Calculated properties

formula & symmetry & method & threshold photon energy ħω_ib for interband absorption [eV] & total solar absorptance of an opaque surface [%] & visible light transmittance of a 10 nm film [%] & bandwidth of hyperbolic dispersion [eV] & mean imaginary dielectric constant ε₂ due to interband transitions at wavelengths of 800 to 2500 nm \\
\hline
K$_{6}$PtAs$_{2}$ & R-3m & r2SCAN+rVV10 & 0.35 & 72 & 51 & 0.25 & 3.4 \\
BaSr$_{2}$SbN & P4/mmm & r2SCAN+rVV10 & 1.10 & 71 & 52 & 0.00 & 1.2 \\
CaPdP & Pmc21 & r²SCAN & 0.64 & 54 & 30 & 0.00 & 13 \\